Computed values

Ni2AlSi2Ge (P21) by HSE06 => unit cell volume (12 atoms) 159.3 Å³
ThSnS3 (P21/m) by MS1 => unit cell volume (10 atoms) 253.8 Å³
HfZr2N (Cmmm) by SevenNet-l3i5 (machine-learned potential) => unit cell volume 146.1 Å³, number of formula units Z 2
BaCu4S3 (Cmcm) by r2SCAN+rVV10 => unit cell volume 571.2 Å³, number of formula units Z 4
Na4Mn3As2Se2 (Cmm2) by r2SCAN => unit cell volume 484.7 Å³, number of atoms in the cell 22, volume per atom 22.03 Å³
AlB2-type YB2 by HSE06 => unit cell volume 35.96 Å³, number of atoms in the cell 3
ScBrI2 (C2/m) by PET-OMAD-S+D3(BJ) (machine-learned potential) => unit cell volume (Z = 4) 505.2 Å³
La4PdPSe2 (P2/m) by HSE06 => unit cell volume (Z = 1) 224.8 Å³
K3Li3P2 (R-3m) by r2SCAN+rVV10 => unit cell volume (hexagonal axes) 628.1 Å³, number of formula units Z 3
IrAlO4 (I41md) by MACE-MPA-0 (machine-learned potential) => unit cell volume 242.3 Å³, number of atoms in the cell 24, volume per atom 10.10 Å³
TiW3Si8 (Immm) by PET-OMat-S (machine-learned potential) => unit cell volume (24 atoms) 330.0 Å³
NbVN2 (Pmm2) by r2SCAN => unit cell volume (Z = 1) 38.91 Å³
Zn3GeN (Pm-3m) by WC => unit cell volume 70.35 Å³, number of atoms in the cell 5, volume per atom 14.07 Å³
Mo2CSi (P-6m2) by r2SCAN => unit cell volume 49.91 Å³, number of atoms in the cell 4, volume per atom 12.48 Å³
PbS2 (P-3m1) by r2SCAN => unit cell volume 76.98 Å³, number of atoms in the cell 3, volume per atom 25.66 Å³
Na2Ti2As2O (I4/mmm) by SCAN => unit cell volume (Z = 2) 248.8 Å³